We ran PET-OMAD-S (machine-learned potential) on ZrO2 in Pca21 and found that its unit cell volume is 134.5 Å³ and its number of formula units Z is 4.
When orthorhombic sodium tantalum nitride (NaTa3N5) in Cmcm is calculated with DFT (r2SCAN), the unit cell volume is 423.4 Å³ and the number of formula units Z is 4.
We ran BKS (force field) on high quartz (silicon(IV) oxide) and found that its volume of the conventional unit cell is 124.3 Å³ and its number of formula units Z is 3.
We ran DFT-PBEsol on orthorhombic Cr-Ru compound Cr3Ru in Immm and found that its unit cell volume (8 atoms) is 94.50 Å³.
We ran DFT (r2SCAN) on tetragonal barium hafnium oxide (Ba3Hf2O7) in I4/mmm and found that its unit cell volume is 377.0 Å³, its number of formula units Z is 2 and its volume per atom is 15.71 Å³.
We ran PBE+D3(BJ) on diaspore (AlHO2) in Pnma and found that its cell volume V is 118.0 Å³, its number of atoms in the cell is 16 and its volume per atom is 7.378 Å³.
We ran DFT-PBEsol on rhombohedral GeSi7 in R3m and found that its conventional cell volume (hexagonal axes) is 488.5 Å³, its number of formula units Z is 3 and its volume per atom is 20.36 Å³.
When orthorhombic Al4AsNP2 in Pmm2 is calculated with DFT-PBEsol, the conventional cell volume is 143.0 Å³ and the number of atoms in the cell is 8.
We ran DFT (r2SCAN) on Cd5SSe2Te2 in R3m and found that its unit cell volume (hexagonal axes, 30 atoms) is 732.0 Å³ and its volume per atom is 24.40 Å³.
We ran PET-OMat-S+D3(BJ) (machine-learned potential) on Ba2TiPdO6 in Fm-3m and found that its unit cell volume (Z = 4) is 520.3 Å³.
We ran DFT-PBE on monoclinic Ge4PbSi2Sn in Pm and found that its unit cell volume (Z = 1) is 212.3 Å³.
When orthorhombic ordered Ge0.25Si0.75 in Pmmn is calculated with DFT-PBEsol, the cell volume V is 166.1 Å³ and the number of atoms in the cell is 8.
We ran rigid-ion Morse (force field) on rhombohedral magnesium nickel iron oxide (MgNiFe4O8) in R3m and found that its cell volume V (hexagonal axes, Z = 3) is 425.4 Å³.
When tetragonal Ti-W-Ni compound Ti2WNi in P4/mmm is calculated with WC, the unit cell volume is 57.74 Å³ and the number of formula units Z is 1.
We ran DFT (r2SCAN) on monoclinic BiBrMnS2 in C2/m and found that its volume of the conventional unit cell is 475.0 Å³ and its number of atoms in the cell is 20.
When orthorhombic zirconium chromium germanide (ZrCrGe) in Pnma is calculated with DFT (r2SCAN), the volume of the conventional unit cell (12 atoms) is 206.8 Å³.
When tetragonal Nb-Cu compound Nb2Cu in I4/mcm is calculated with PET-OMat-S (machine-learned potential), the unit-cell volume (12 atoms) is 195.5 Å³.
We ran rVV10 on Pt2NiPdSe8 in P-1 and found that its cell volume V is 250.7 Å³ and its number of atoms in the cell is 12.
We ran SG4 on hexagonal hafnium molybdenum carbide (HfMoC2) in P6_3/mmc and found that its cell volume V (8 atoms) is 87.54 Å³.
When orthorhombic Ba-Pb compound BaPb6 in Cmcm is calculated with DFT (r2SCAN), the volume of the unit cell is 1044 Å³ and the number of formula units Z is 4.
We ran MACE-MPA-0 (machine-learned potential) on tetragonal Ni2PSiY in I4mm and found that its volume of the unit cell is 146.6 Å³ and its number of atoms in the cell is 10.
We ran rMS-RPBEl on cubic Be4O3Te in P-43m and found that its unit cell volume is 85.48 Å³, its number of formula units Z is 1 and its volume per atom is 10.68 Å³.
When NaMgZnBO3Br2 in R3 is calculated with LDA+U, the unit cell volume (hexagonal axes) is 532.7 Å³, the number of formula units Z is 3 and the volume per atom is 19.73 Å³.
When tetragonal Pt-Cu-Al compound Pt2CuAl in I4/mmm is calculated with PET-OMat-S (machine-learned potential), the cell volume is 112.7 Å³ and the number of atoms in the cell is 8.